Calculated properties

Compound & Method & Interfacial separation [Å] \\
\hline
Pb(111) on CeO2(111) (fluorite structure) & r2SCAN+rVV10 & 2.43 \\